First-principles data

compound; space group; theory; net magnetic moment [μB per formula unit]
RbTlFeBr4; P2_1, monoclinic; r²SCAN+U+rVV10; 0.00